Calculated properties

Formula & Space group & Theory & Remark & Result \\
\hline
cubic Cu1 In1 Nb1 Ni1 & F-43m, no. 216 & PBEsol & - & unit cell volume 233.9 Å³; number of atoms in the cell 16; volume per atom 14.62 Å³ \\
rhombohedral Co1 Pd1 Rh2 & R3m, no. 160 & r2SCAN & - & unit cell volume (hexagonal axes, 12 atoms) 162.0 Å³ \\
ZrS3 & P21/m & r2SCAN+D3(BJ)-ATM & - & unit cell volume (8 atoms) 167.9 Å³ \\
rhombohedral As1 Fe1 Ni2 O6 & R3, no. 146 & r2SCAN+U & - & unit cell volume (hexagonal axes, 30 atoms) 291.6 Å³ \\
cubic C8 Ta1 Ti7 & Fm-3m, no. 225 & r2SCAN & - & unit cell volume 657.3 Å³; number of formula units Z 4 \\
tetragonal Ag1 Ba1 Ga3 & I4mm, no. 107 & r2SCAN & - & unit cell volume (10 atoms) 230.0 Å³ \\
tetragonal Ag1 Ti4 Zn1 & P4/mmm, no. 123 & r2SCAN & - & unit cell volume 99.46 Å³; number of formula units Z 1 \\
trigonal Br1 Ca2 H3 & P-3m1, no. 164 & PBEsol & doubtful: it relaxed to a cell whose proportions differ from the given one's by over 8% & unit cell volume (Z = 1) 86.58 Å³ \\
rhombohedral Hf3 N8 Sc5 & R-3m, no. 166 & r2SCAN & - & unit cell volume (hexagonal axes, 48 atoms) 548.6 Å³ \\
TaVGe & P-62m & HSE06 & doubtful & unit cell volume (9 atoms) 138.6 Å³ \\
cubic Sb1 Sc4 Te3 & Pm-3m, no. 221 & r2SCAN & - & unit cell volume 203.4 Å³; number of formula units Z 1 \\
tetragonal Pb1 Se5 Zn4 & I4/mmm, no. 139 & MACE-MPA-0 (machine-learned potential) & - & unit cell volume 436.1 Å³; number of atoms in the cell 20 \\
tetragonal Au1 Cu4 Ga4 Ni1 & P4mm, no. 99 & SevenNet-0 (machine-learned potential) & - & unit cell volume 141.1 Å³; number of formula units Z 1 \\
tetragonal Ca1 Si2 Zn2 & P4/nmm, no. 129 & PBEsol & - & unit cell volume (Z = 2) 176.3 Å³ \\
fcc indium & - & PET-MAD-S 1.6 (machine-learned potential) & - & unit cell volume (4 atoms) 104.0 Å³ \\
tetragonal Al4 Ba2 Ge1 Si3 & P-4m2, no. 115 & SG4 & - & unit cell volume 214.0 Å³; number of atoms in the cell 10 \\